DFT results

compound; symmetry; case; theory; remark; result
inverse spinel MgGa2O4; Imma, #74; O vacancy, site 8i at 0.24 0.25 0.0, in the growth that favours it most; r2SCAN with HSE06 band edges; further charges may be stable; "defect formation energy at the valence band maximum (q = +2) -3.99 eV; defect formation energy at the valence band maximum (q = +1) -1.10 eV; defect formation energy at the valence band maximum (q = 0) 1.87 eV"
ordered AgAlTe0.5S1.5; C2, #5; Ag vacancy, in the growth that favours it most; r2SCAN with HSE06 band edges; further charges may be stable; "defect formation energy at the valence band maximum (q = 0) 0.94 eV; defect formation energy at the valence band maximum (q = -1) 1.49 eV"